First-principles data

DFT (r2SCAN) run on LiNi₂H₃ in P3₁12, no. 151 finished: cell volume V (18 atoms) = 114.8 Å³
PET-OMat-S (machine-learned potential) run on YRhIn in P-62m finished: unit cell volume (Z = 3) = 194.0 Å³
PBEsol+D3 run on Na₂CaZnF₆ in Fm3̄m, no. 225 finished: unit cell volume (40 atoms) = 575.6 Å³, volume per atom = 14.39 Å³
DFT (r2SCAN) run on Pt₃AuZn₄ in P4/mmm, no. 123 finished: unit cell volume (8 atoms) = 116.6 Å³
r²SCAN+D3(BJ) run on TiS3 in P21/m finished: conventional cell volume = 147.0 Å³, number of atoms in the cell = 8
hybrid DFT (HSE06) run on CaSiF₆ in R3̄, no. 148 finished: conventional cell volume (hexagonal axes) = 358.5 Å³, number of formula units Z = 3, volume per atom = 14.94 Å³
PET-MAD-S 1.6 (machine-learned potential) run on AgYPo₂ in Fd3̄m, no. 227 finished: cell volume V = 2021 Å³, number of atoms in the cell = 64, volume per atom = 31.58 Å³
r²SCAN+D3(BJ)-ATM run on rock-salt TaC in Fm-3m finished: volume of the conventional unit cell = 88.36 Å³, number of formula units Z = 4
DFT (r2SCAN) run on Sr2ZnOsO6 in I4/m finished: unit cell volume (Z = 2) = 246.8 Å³
r²SCAN+rVV10 run on K₂NiBr₆ in P4/mnc, no. 128 finished: unit-cell volume = 501.7 Å³, number of formula units Z = 2
rev-vdW-DF2 run on LiInS₂ in Pna2₁, no. 33 finished: unit cell volume = 365.1 Å³, number of atoms in the cell = 16, volume per atom = 22.82 Å³
r²SCAN+rVV10 run on Sc₃CuO in Pm3̄m, no. 221 finished: unit-cell volume (Z = 1) = 80.05 Å³
DFT (PBE) run on TmNi₂B₂C in I4/mmm, no. 139 finished: cell volume (12 atoms) = 128.3 Å³
DFT (PBEsol) run on MgIn₃ in Pm3̄m, no. 221 finished: conventional cell volume = 96.06 Å³, number of formula units Z = 1
SCAN+rVV10 run on Mg₃S₂Se in Cc, no. 9 finished: cell volume (24 atoms) = 562.8 Å³, volume per atom = 23.45 Å³
TPSS run on La2RuTiO6 in P4/mmm finished: volume of the unit cell = 123.8 Å³, number of formula units Z = 1, volume per atom = 12.38 Å³
WC run on Li₂IrSb in F4̄3m, no. 216 finished: unit-cell volume (Z = 4) = 240.1 Å³
r²SCAN+rVV10 run on LaPd3S4 in Pm-3n finished: cell volume V (16 atoms) = 306.1 Å³
DFT (PBE) run on hcp Mn in P63/mmc finished: cell volume V (2 atoms) = 21.39 Å³, volume per atom = 10.70 Å³
DFT (PBEsol) run on TaNbFe6 in P4/mmm finished: cell volume = 95.18 Å³, number of atoms in the cell = 8
DFT (r2SCAN) run on LaPd₄In₂Sn in R3̄m, no. 166 finished: unit cell volume (hexagonal axes) = 489.8 Å³, number of formula units Z = 3
DFT (PBEsol) run on Zr₄C₃N in R3̄m, no. 166 finished: cell volume V (hexagonal axes) = 300.3 Å³, number of atoms in the cell = 24
DFT (r2SCAN) run on BaOsRhP₂ in I4̄m2, no. 119 finished: unit cell volume (10 atoms) = 200.7 Å³
PET-OMat-S (machine-learned potential) run on AlB2-type ZrB₂ finished: cell volume V = 30.89 Å³, number of formula units Z = 1
PET-MAD-S 1.6 (machine-learned potential) run on Mg₂Zn₃STe₄ in R3m, no. 160 finished: cell volume (hexagonal axes) = 856.2 Å³, number of formula units Z = 3
PET-OMat-S (machine-learned potential) run on InAl₂As₂P in P3m1, no. 156 finished: volume of the unit cell = 293.4 Å³, number of atoms in the cell = 12
DFT (PBE) run on InAlN₂ in Cm, no. 8 finished: unit cell volume = 210.4 Å³, number of formula units Z = 4
r²SCAN+SOC run on B3P2Sb in P3m1 finished: unit-cell volume = 165.0 Å³, number of atoms in the cell = 12, volume per atom = 13.75 Å³
DFT (PBEsol) run on CaZn₃Ga in I4mm, no. 107 finished: conventional cell volume (10 atoms) = 182.8 Å³
DFT (PBEsol) run on BaCaIrZn₆ in P3m1, no. 156 finished: cell volume = 171.9 Å³, number of atoms in the cell = 9
MACE-MPA-0 (machine-learned potential) run on LiCa2Tl in Fm-3m finished: cell volume V = 462.2 Å³, number of formula units Z = 4
PET-OMat-S (machine-learned potential) run on TiSn₃S₈ in R3̄m, no. 166 finished: unit-cell volume (hexagonal axes) = 842.8 Å³, number of atoms in the cell = 36